First-principles data

TaV2Ir (space group P42/mmc) | r2SCAN meta-GGA | absorption cross section per unit volume of a small sphere in water from 400 to 700 nm: 10 μm²/μm³ | absorption cross section per unit volume of a small sphere in water from 700 to 1350 nm: 2.9 μm²/μm³